Calculated properties

orthorhombic Ba2BiVO6 in Cmc2_1 by DFT (r2SCAN) -> m*h,∥c 1.9 m₀, m*h,b 22 m₀, hole effective mass along a 33 m₀